First-principles data

With r²SCAN+U, we obtain for lutetium nickelate (LuNiO₃) in Imma a Ni atomic magnetic moment μ(Ni) of 1.14 μB. In the lab, LuNiO3 (monoclinic P21/n, P21/c) shows an ordered moment of 1.4 μB (for Ni, larger-moment Ni site, charge-ordered).
With DFT (r2SCAN), we obtain for Ti2TaPt3 in Imma a Ta atomic magnetic moment μ(Ta) of -0.06 μB.
Calculations on CsPuIrO₆ in C2/m with r²SCAN+U yield an Ir atomic magnetic moment μ(Ir) of -0.71 μB.
With DFT (r2SCAN), we obtain for Al₆Am₄O₁₂Te in I-43m an Am atomic magnetic moment μ(Am) of 6.18 μB and a Te atomic magnetic moment μ(Te) of -0.05 μB.